First-principles data

At the r2SCAN+SOC level, BaPtAs (P213) (remark: The undoped crystal's own electrons and holes change the coefficient by 10 μV/K or more up to 10²¹ per cm³ at 300 K, up to 10²¹ at 600 K and up to 10²¹ at 900 K, and the second set's often at heavier doping and lower temperature too. Those values, of which some even have their sign reversed, hang on the overlap, and on giving electrons and holes the same relaxation time. r2SCAN can close a real gap. HSE06 gives these bands no gap) shows a undoped Seebeck coefficient (300 K) of 22 μV/K, a undoped Seebeck coefficient (600 K) of 9 μV/K and a undoped Seebeck coefficient (900 K) of -8 μV/K. According to HSE06+SOC, YAgSi (yttrium silver silicide) (P-62m, hexagonal) has a undoped Seebeck coefficient (a, 300 K) of -6 μV/K, a undoped Seebeck coefficient (a, 600 K) of 1 μV/K, a undoped Seebeck coefficient (a, 900 K) of 14 μV/K, a undoped Seebeck coefficient (c, 300 K) of -30 μV/K, a undoped Seebeck coefficient (c, 600 K) of -34 μV/K and a undoped Seebeck coefficient (c, 900 K) of -30 μV/K. According to HSE06+SOC, LaTiAsO2 (Cmcm) has a undoped Seebeck coefficient (c, 300 K) of -5 μV/K, a undoped Seebeck coefficient (c, 600 K) of 14 μV/K and a undoped Seebeck coefficient (c, 900 K) of 31 μV/K. According to r2SCAN+SOC, K<sub>5</sub>AuAs<sub>2</sub> (potassium gold arsenide) (P6<sub>3</sub>/mmc, hexagonal) (remark: The undoped crystal's own electrons and holes change the coefficient by 10 μV/K or more up to 10¹⁸ per cm³ at 600 K and up to 10¹⁹ at 900 K, and the second set's often at heavier doping and lower temperature too. Those values, of which some even have their sign reversed, hang on the gap, and on giving electrons and holes the same relaxation time. r2SCAN usually makes a gap too narrow. HSE06 gives these bands a gap of 1.00 eV) has a undoped Seebeck coefficient (600 K) of -537 μV/K and a undoped Seebeck coefficient (900 K) of -378 μV/K. According to HSE06+SOC, CaY<sub>2</sub>Te<sub>4</sub> (calcium yttrium telluride) (P2/m, monoclinic) has a undoped Seebeck coefficient (best conducting, 600 K) of -210 μV/K, a undoped Seebeck coefficient (best conducting, 900 K) of -173 μV/K, a undoped Seebeck coefficient (second, 600 K) of -215 μV/K, a undoped Seebeck coefficient (second, 900 K) of -187 μV/K, a undoped Seebeck coefficient (third, 600 K) of 302 μV/K and a undoped Seebeck coefficient (third, 900 K) of 103 μV/K. According to r2SCAN+SOC, HfGa<sub>2</sub> intermetallic (I4<sub>1</sub>/amd, tetragonal) (remark: The undoped crystal's own electrons and holes change the coefficient by 10 μV/K or more up to 10²¹ per cm³ at 300 K, up to 10²¹ at 600 K and up to 10²¹ at 900 K, and the second set's often at heavier doping and lower temperature too. Those values hang on the overlap, and on giving electrons and holes the same relaxation time. HSE06 gives these bands no gap) has a undoped Seebeck coefficient (a, 600 K) of 10 μV/K, a undoped Seebeck coefficient (a, 900 K) of 16 μV/K and a undoped Seebeck coefficient (c, 900 K) of 0 μV/K. According to r2SCAN+SOC, orthorhombic iron diselenide (remark: The undoped crystal's own electrons and holes change the coefficient by 10 μV/K or more up to 10¹⁸ per cm³ at 600 K and up to 10¹⁹ at 900 K, and the second set's often at heavier doping and lower temperature too. Those values hang on the gap, and on giving electrons and holes the same relaxation time. r2SCAN usually makes a gap too narrow) has a undoped Seebeck coefficient (a, 600 K) of 219 μV/K, a undoped Seebeck coefficient (a, 900 K) of -16 μV/K, a undoped Seebeck coefficient (b, 600 K) of -126 μV/K, a undoped Seebeck coefficient (b, 900 K) of -154 μV/K, a undoped Seebeck coefficient (c, 600 K) of 106 μV/K and a undoped Seebeck coefficient (c, 900 K) of -21 μV/K. According to r2SCAN+SOC, Ag2CdSiS4 (I-42m) has a undoped Seebeck coefficient (a, 900 K) of -512 μV/K and a undoped Seebeck coefficient (c, 900 K) of -759 μV/K. According to r2SCAN+SOC, Br<sub>3</sub>NbSe (P2/c, monoclinic) (remark: The undoped crystal's own electrons and holes change the coefficient by 10 μV/K or more up to 10¹⁹ per cm³ at 900 K, and the second set's often at heavier doping and lower temperature too. Those values hang on the gap, and on giving electrons and holes the same relaxation time. r2SCAN usually makes a gap too narrow. HSE06 gives these bands a gap of 1.68 eV) has a undoped Seebeck coefficient (best conducting, 600 K) of -530 μV/K, a undoped Seebeck coefficient (best conducting, 900 K) of -391 μV/K, a undoped Seebeck coefficient (second, 600 K) of 484 μV/K and a undoped Seebeck coefficient (second, 900 K) of 276 μV/K. At the HSE06+SOC level, Ba<sub>2</sub>GaSnAs (barium gallium tin arsenide) (P2<sub>1</sub>/m, monoclinic) shows a undoped Seebeck coefficient (third, 600 K) of -72 μV/K and a undoped Seebeck coefficient (third, 900 K) of -95 μV/K. According to r2SCAN+SOC, CaBe2P2 (P-3m1) (remark: The undoped crystal's own electrons and holes change the coefficient by 10 μV/K or more up to 10¹⁸ per cm³ at 900 K, and the second set's often at heavier doping and lower temperature too. Those values hang on the gap, and on giving electrons and holes the same relaxation time. r2SCAN usually makes a gap too narrow. HSE06 gives these bands a gap of 1.36 eV) has a undoped Seebeck coefficient (a, 600 K) of -109 μV/K, a undoped Seebeck coefficient (a, 900 K) of -100 μV/K, a undoped Seebeck coefficient (c, 600 K) of 758 μV/K and a undoped Seebeck coefficient (c, 900 K) of 543 μV/K. At the r2SCAN+SOC level, zinc telluride (P6<sub>3</sub>mc, hexagonal) shows a undoped Seebeck coefficient (900 K) of -570 μV/K. According to HSE06+SOC, ZrTi2Ni9 (R-3m) has a undoped Seebeck coefficient (a, 300 K) of 1 μV/K, a undoped Seebeck coefficient (a, 600 K) of 9 μV/K, a undoped Seebeck coefficient (a, 900 K) of 21 μV/K, a undoped Seebeck coefficient (c, 300 K) of -12 μV/K, a undoped Seebeck coefficient (c, 600 K) of -6 μV/K and a undoped Seebeck coefficient (c, 900 K) of 9 μV/K. According to r2SCAN+SOC, Ba<sub>2</sub>Ge (barium germanide) (Pnma, orthorhombic) (remark: The undoped crystal's own electrons and holes change the coefficient by 10 μV/K or more up to 10¹⁸ per cm³ at 300 K, up to 10¹⁹ at 600 K and up to 10²⁰ at 900 K, and the second set's often at heavier doping and lower temperature too. Those values, of which some even have their sign reversed, hang on the gap, and on giving electrons and holes the same relaxation time. r2SCAN usually makes a gap too narrow. HSE06 gives these bands a gap of 0.33 eV) has a undoped Seebeck coefficient (a, 300 K) of -239 μV/K, a undoped Seebeck coefficient (a, 600 K) of -103 μV/K, a undoped Seebeck coefficient (a, 900 K) of -74 μV/K, a undoped Seebeck coefficient (b, 300 K) of 55 μV/K and a undoped Seebeck coefficient (b, 600 K) of 35 μV/K. According to r2SCAN+SOC, pseudocubic P<sub>4</sub>Si<sub>3</sub> (P-43m, cubic) (remark: The undoped crystal's own electrons and holes change the coefficient by 10 μV/K or more up to 10¹⁸ per cm³ at 600 K and up to 10¹⁹ at 900 K, and the second set's often at heavier doping and lower temperature too. Those values hang on the gap, and on giving electrons and holes the same relaxation time. r2SCAN usually makes a gap too narrow. HSE06 gives these bands a gap of 1.02 eV) has a undoped Seebeck coefficient (600 K) of 41 μV/K and a undoped Seebeck coefficient (900 K) of 36 μV/K. According to r2SCAN+SOC, BaYAuSe3 (Cmcm) has a undoped Seebeck coefficient (900 K) of -39 μV/K. At the r2SCAN+SOC level, TaCoSi (Pnma) (remark: The undoped crystal's own electrons and holes change the coefficient by 10 μV/K or more up to 10²¹ per cm³ at 300 K, up to 10²¹ at 600 K and up to 10²¹ at 900 K, and the second set's often at heavier doping and lower temperature too. Those values, of which some even have their sign reversed, hang on the overlap, and on giving electrons and holes the same relaxation time. HSE06 gives these bands no gap) shows a undoped Seebeck coefficient (c, 300 K) of 2 μV/K, a undoped Seebeck coefficient (c, 600 K) of -4 μV/K and a undoped Seebeck coefficient (c, 900 K) of -5 μV/K. At the r2SCAN+SOC level, SeSiTh (I4/mmm, tetragonal) (remark: The undoped crystal's own electrons and holes change the coefficient by 10 μV/K or more up to 10²⁰ per cm³ at 300 K, up to 10²¹ at 600 K and up to 10²¹ at 900 K, and the second set's often at heavier doping and lower temperature too. Those values hang on the overlap, and on giving electrons and holes the same relaxation time. r2SCAN can close a real gap. HSE06 gives these bands no gap) shows a undoped Seebeck coefficient (a, 600 K) of 33 μV/K. According to r2SCAN+SOC, orthorhombic tungsten(IV) telluride (remark: The undoped crystal's own electrons and holes change the coefficient by 10 μV/K or more up to 10²⁰ per cm³ at 300 K, up to 10²¹ at 600 K and up to 10²¹ at 900 K, and the second set's often at heavier doping and lower temperature too. Those values, of which some even have their sign reversed, hang on the overlap, and on giving electrons and holes the same relaxation time. r2SCAN can close a real gap. HSE06 gives these bands no gap) has a undoped Seebeck coefficient (c, 300 K) of -11 μV/K, a undoped Seebeck coefficient (c, 600 K) of -6 μV/K and a undoped Seebeck coefficient (c, 900 K) of -1 μV/K. According to r2SCAN+SOC, molybdenum(IV) telluride (P-6m2, hexagonal) (remark: The undoped crystal's own electrons and holes change the coefficient by 10 μV/K or more up to 10¹⁹ per cm³ at 900 K, and the second set's often at heavier doping and lower temperature too. Those values hang on the gap, and on giving electrons and holes the same relaxation time. r2SCAN usually makes a gap too narrow. HSE06 gives these bands a gap of 1.25 eV) has a undoped Seebeck coefficient (600 K) of -212 μV/K and a undoped Seebeck coefficient (900 K) of -170 μV/K. At the HSE06+SOC level, Sc2Te3 (R-3) shows a undoped Seebeck coefficient (a, 300 K) of 399 μV/K, a undoped Seebeck coefficient (a, 600 K) of 209 μV/K, a undoped Seebeck coefficient (a, 900 K) of 157 μV/K, a undoped Seebeck coefficient (c, 300 K) of 803 μV/K, a undoped Seebeck coefficient (c, 600 K) of 443 μV/K and a undoped Seebeck coefficient (c, 900 K) of 307 μV/K. At the HSE06+SOC level, Zn(NH3)2Se4 (P21) shows a undoped Seebeck coefficient (best conducting, 900 K) of -1036 μV/K, a undoped Seebeck coefficient (second, 900 K) of -478 μV/K and a undoped Seebeck coefficient (third, 900 K) of 789 μV/K. According to r2SCAN+SOC, TiP-type hafnium monophosphide (P6<sub>3</sub>/mmc, hexagonal) (remark: The undoped crystal's own electrons and holes change the coefficient by 10 μV/K or more up to 10²¹ per cm³ at 300 K, up to 10²¹ at 600 K and up to 10²¹ at 900 K, and the second set's often at heavier doping and lower temperature too. Those values, of which some even have their sign reversed, hang on the overlap, and on giving electrons and holes the same relaxation time. r2SCAN can close a real gap) has a undoped Seebeck coefficient (600 K) of -25 μV/K and a undoped Seebeck coefficient (900 K) of -27 μV/K. At the r2SCAN+SOC level, AsS<sub>2</sub> (P2<sub>1</sub>, monoclinic) shows a undoped Seebeck coefficient (best conducting, 900 K) of -438 μV/K, a undoped Seebeck coefficient (second, 900 K) of 66 μV/K and a undoped Seebeck coefficient (third, 900 K) of -154 μV/K. According to HSE06+SOC, dipotassium diselenide (P-62m, hexagonal) has a undoped Seebeck coefficient (900 K) of -710 μV/K. At the HSE06+SOC level, delafossite-type CuN<sub>2</sub>Nb shows a undoped Seebeck coefficient (a, 600 K) of 131 μV/K, a undoped Seebeck coefficient (a, 900 K) of 16 μV/K, a undoped Seebeck coefficient (c, 600 K) of -160 μV/K and a undoped Seebeck coefficient (c, 900 K) of -73 μV/K. According to r2SCAN+SOC, As<sub>2</sub>Ge<sub>3</sub>Se<sub>6</sub> (R-3m, rhombohedral) (remark: The undoped crystal's own electrons and holes change the coefficient by 10 μV/K or more up to 10¹⁹ per cm³ at 600 K and up to 10²⁰ at 900 K, and the second set's often at heavier doping and lower temperature too. Those values hang on the gap, and on giving electrons and holes the same relaxation time. r2SCAN usually makes a gap too narrow. HSE06 gives these bands a gap of 0.54 eV) has a undoped Seebeck coefficient (300 K) of -16 μV/K, a undoped Seebeck coefficient (600 K) of 19 μV/K and a undoped Seebeck coefficient (900 K) of 23 μV/K. At the HSE06+SOC level, Ba<sub>3</sub>Sn<sub>2</sub> intermetallic (P4<sub>3</sub>2<sub>1</sub>2, tetragonal) shows a undoped Seebeck coefficient (a, 600 K) of -232 μV/K and a undoped Seebeck coefficient (a, 900 K) of -124 μV/K. According to HSE06+SOC, AsGaGeSe (P3m1, trigonal) has a undoped Seebeck coefficient (a, 600 K) of -727 μV/K, a undoped Seebeck coefficient (a, 900 K) of -523 μV/K, a undoped Seebeck coefficient (c, 600 K) of 430 μV/K and a undoped Seebeck coefficient (c, 900 K) of 305 μV/K. At the HSE06+SOC level, AgOTeY (P4/nmm, tetragonal) shows a undoped Seebeck coefficient (900 K) of 249 μV/K. At the r2SCAN+SOC level, Cu2CdGeTeSe3 (Cm) (remark: The undoped crystal's own electrons and holes change the coefficient by 10 μV/K or more up to 10¹⁸ per cm³ at 300 K, up to 10¹⁹ at 600 K and up to 10²⁰ at 900 K, and the second set's often at heavier doping and lower temperature too. Those values, of which some even have their sign reversed, hang on the gap, and on giving electrons and holes the same relaxation time. r2SCAN usually makes a gap too narrow. HSE06 gives these bands a gap of 0.72 eV) shows a undoped Seebeck coefficient (third, 300 K) of -194 μV/K, a undoped Seebeck coefficient (third, 600 K) of -144 μV/K and a undoped Seebeck coefficient (third, 900 K) of -124 μV/K. According to HSE06+SOC, SSb<sub>2</sub>Se<sub>2</sub> (R-3m, rhombohedral) has a undoped Seebeck coefficient (a, 300 K) of -106 μV/K, a undoped Seebeck coefficient (a, 600 K) of -64 μV/K, a undoped Seebeck coefficient (a, 900 K) of -40 μV/K, a undoped Seebeck coefficient (c, 600 K) of 75 μV/K and a undoped Seebeck coefficient (c, 900 K) of 124 μV/K.